Within r2SCAN+rVV10, Ti3Al(10-10) (P63/mmc) on top of HfN(100) (Fm-3m) is found to have a work of separation (WoS) of 3.18 J/m2, a shortest interfacial contact distance of 2.18 Å and a contact potential difference (CPD) of 1.52 eV.
Within r2SCAN+rVV10, Pd2Si(0001) (P-62m) on top of MoSe2(0001) (P63/mmc) (remark: this method failed a lab check: work of separation) is found to have a work of separation (WoS) of 1.01 J/m2.
Within r2SCAN+rVV10, Sc2O3(100) (Ia-3) on top of InNbO4(010) (P2/c) is found to have a work of separation (WoS) of 1.42 J/m2, a shortest interfacial contact distance of 2.07 Å and an interface dipole (ID) of 0.07 eV.
Ce(111)/Pb-terminated PbTiO3(100) was studied in r2SCAN+rVV10 (remark: this method failed its lab check), where its interfacial cleavage energy equals 1.42 J/m2, its work of adhesion (limited to the metal's work of cohesion) equals 1.42 J/m2 and its equilibrium contact angle equals 91 deg.
Within r2SCAN+rVV10, F-43m InP(110) on I-43d Bi4Si3O12(110) is found to have a work of separation (WoS) of 0.558 J/m2, a shortest interfacial contact distance of 1.63 Å and an interface dipole (ID) of 0.0959 eV.
CdGeAs2(100) (I-42d) on top of AlAs(100) (F-43m), fit 2 was studied in r2SCAN+rVV10, where its interfacial separation energy per unit area equals 2.06 J/m2, its shortest interfacial contact distance equals 2.40 Å and its interfacial dipole step Δ_dip equals -0.60 eV.
CaTiO3(100) (Pnma) on top of GdAlO3(100) (Pnma), fit 2 was studied in r2SCAN+rVV10, where its work of separation (WoS) equals 3.38 J/m2, its shortest interfacial contact distance equals 1.91 Å and its interface dipole (ID) equals -0.440 eV.
the TaFe2Te3 bilayer was studied in r2SCAN+rVV10 (remark: this method failed a lab check: work of separation), where its reversible work of separation per unit interface area equals 0.338 J/m2.